Computed values

## Ni2Ge3Si in Aem2
DFT (r2SCAN) results
unit-cell volume: 344.0 Å³
number of formula units Z: 4

## RuN3O3Br in P63mc
r2SCAN+D3(BJ) results
unit-cell volume: 294.4 Å³
number of atoms in the cell: 16
volume per atom: 18.40 Å³